- GaAlF<sub>6</sub> (R-3, rhombohedral): r²SCAN vibrational free energy at 50 K 65 meV/atom, vibrational free energy at 100 K 64 meV/atom, vibrational free energy at 200 K 56 meV/atom, vibrational free energy at 298 K 41 meV/atom, vibrational free energy at 600 K -43 meV/atom, vibrational free energy at 1000 K -209 meV/atom
- Ca5VN5 (Pbcm): r²SCAN vibrational free energy at 50 K 62 meV/atom, vibrational free energy at 100 K 60 meV/atom, vibrational free energy at 200 K 52 meV/atom, vibrational free energy at 298 K 35 meV/atom, vibrational free energy at 600 K -53 meV/atom, vibrational free energy at 1000 K -227 meV/atom
- CrVAsO<sub>6</sub> (P4<sub>2</sub>nm, tetragonal): r²SCAN+U vibrational free energy at 50 K 82 meV/atom, vibrational free energy at 100 K 82 meV/atom, vibrational free energy at 200 K 77 meV/atom, vibrational free energy at 298 K 66 meV/atom, vibrational free energy at 600 K 1 meV/atom, vibrational free energy at 1000 K -139 meV/atom
- RbCuHfSe<sub>2</sub>S (Cmcm, orthorhombic): r²SCAN vibrational free energy at 50 K 25 meV/atom, vibrational free energy at 100 K 20 meV/atom, vibrational free energy at 200 K -4 meV/atom, vibrational free energy at 298 K -39 meV/atom, vibrational free energy at 600 K -191 meV/atom, vibrational free energy at 1000 K -451 meV/atom